Computed values

SrPt2In5 (Immm) was studied in r2SCAN, where its bandwidth of hyperbolic dispersion equals 0.00 eV and its average interband ε₂ between 800 and 2500 nm equals 35.
Within r2SCAN, Sr2ScPd7P3 (I-4m2) is found to have a bandwidth of hyperbolic dispersion of 0.18 eV and an average interband ε₂ between 800 and 2500 nm of 31.
Within r2SCAN, Pd3Be (Cmcm) is found to have a bandwidth of hyperbolic dispersion of 0.00 eV and an average interband ε₂ between 800 and 2500 nm of 37.
Fe2Ni2Cu (C2/m) was studied in r2SCAN, where its bandwidth of hyperbolic dispersion equals 0.00 eV and its average interband ε₂ between 800 and 2500 nm equals 26.
Ag5In2Ga4 (C2/m) was studied in r2SCAN, where its bandwidth of hyperbolic dispersion equals 0.00 eV and its average interband ε₂ between 800 and 2500 nm equals 69.
Within r2SCAN, LaPd2CuGa2 (Cmmm) is found to have a bandwidth of hyperbolic dispersion of 0.00 eV and an average interband ε₂ between 800 and 2500 nm of 31.
Within r2SCAN, Sc6RuPt5 (Cmmm) is found to have a bandwidth of hyperbolic dispersion of 0.00 eV and an average interband ε₂ between 800 and 2500 nm of 19.
Th2CoNi (P2_1/m) was studied in r2SCAN, where its bandwidth of hyperbolic dispersion equals 0.00 eV and its average interband ε₂ between 800 and 2500 nm equals 37.